{"formula": "tetragonal Ba2 Cd2 H1 Nd2", "sg": "I4/mmm, tetragonal", "xc": "r2SCAN+rVV10", "modulus of elasticity in shear [GPa]": 14, "E-modulus [GPa]": 37}
{"formula": "Ir4CuGa3", "sg": "I4/mmm", "case": "neutral Cu-on-Ga antisite (8-fold site), 32-atom cell, from the pure elements", "xc": "SevenNet-l3i5 (machine-learned potential)", "formation enthalpy [eV]": 1.07}
{"formula": "hexagonal ordered Mg2.5Zn0.5Ga", "sg": "P6_3/mmc, hexagonal", "xc": "r2SCAN", "average partial charge on magnesium by Bader partitioning [e]": 1.43, "average partial charge on zinc by Bader partitioning [e]": -2.18, "average partial charge on gallium by Bader partitioning [e]": -2.50}
{"formula": "monoclinic Ca2 S4 Sn1", "sg": "Cm, monoclinic", "xc": "r2SCAN+rVV10", "magnetization M [μB/atom]": 0.00}
{"formula": "rhombohedral C2 Ca1 F6 O6 S2", "sg": "R-3, rhombohedral", "case": "under biaxial strain of -2.4% in the (0001) plane", "xc": "r2SCAN+D3(BJ)", "remark": "doubtful: the pseudopotential, basis or grid may have caused an error", "volume per atom [Å³ per atom]": 14.0}
{"formula": "CoMnRuO6", "sg": "P42nm", "xc": "r2SCAN+U", "theoretical insulating-spin bandgap [eV]": 0.35}
{"formula": "Ba2LuNpO6", "sg": "Fm-3m", "xc": "r2SCAN+U", "electric field gradient Vzz at Ba [×10²¹ V/m²]": 0.51, "asymmetry parameter of the electric field gradient at Ba": 0.00, "Ba quadrupolar coupling constant CQ (absolute value) [MHz]": 2.90, "highest pure quadrupole resonance frequency of barium [MHz]": 1.45, "electric field gradient Vzz at Lu [×10²¹ V/m²]": 1.21, "asymmetry parameter of the electric field gradient at Lu": 0.00}
{"formula": "trigonal In3 Ir2", "sg": "P-3m1, trigonal", "xc": "r2SCAN", "volume per atom [Å³ per atom]": 19.4}
{"formula": "Zr5ZnSb3", "sg": "P63/mcm", "xc": "r2SCAN", "bulk resistivity times mean free path along the axis where the product is largest [×10⁻¹⁶ Ω m²]": 30.5}
{"formula": "orthorhombic Al1 Ba3 Zn3", "sg": "Cmcm, orthorhombic", "xc": "r2SCAN", "volume-specific absorption cross-section σ_abs/V of a small sphere in H₂O (400–700 nm) [μm²/μm³]": 26, "volume-specific absorption cross-section σ_abs/V of a small sphere in H₂O (700–1350 nm) [μm²/μm³]": 5.4}
{"formula": "tetragonal ordered Ga0.25Al0.75N", "sg": "P-4m2, tetragonal", "case": "under biaxial strain of -1.2% in the (001) plane", "xc": "PBEsol", "strain energy [meV per atom]": 2.691, "average of the two in-plane principal stresses (tension taken as positive) [GPa]": -3.347}
{"formula": "tetragonal Nb1 Pd4 Zr5", "sg": "P4/mmm, tetragonal", "xc": "r2SCAN", "magnetization M [μB/atom]": 0.04}
{"formula": "IrGe2", "sg": "Fm-3m", "xc": "r2SCAN", "remark": "doubtful", "average Fermi velocity [10⁵ m/s]": 7.455}
{"formula": "BaPtP", "sg": "P213", "xc": "PBEsol with spin–orbit coupling", "RMS Fermi speed [×10⁶ m/s]": 0.24, "ħω_ln [meV]": 16, "α²F(ω)/ω-weighted RMS phonon energy [meV]": 22, "EPC constant λ × second moment of the phonon energy ⟨ω²⟩ [meV²]": 170, "λ-weighted median phonon energy [meV]": 14, "phonon cutoff energy [meV]": 44}
{"formula": "monoclinic Ba1 O8 Pt1 S2", "sg": "C2/m, monoclinic", "xc": "r2SCAN", "high-frequency edge of the phonon DOS [cm^-1]": 1302, "maximum longitudinal phonon frequency at the Gamma point [cm^-1]": 1300, "⟨ωph⟩ [cm^-1]": 474, "TD derived from the average phonon frequency [K]": 910, "width of the largest phonon bandgap [cm^-1]": 223, "zero-point energy correction [meV per atom]": 88.2}
{"formula": "tetragonal Cl1 F4 N1 O1", "sg": "I4cm, tetragonal", "xc": "HSE06", "theoretical min. direct gap [eV]": 3.94, "theoretical band gap with SOC [eV]": 3.94}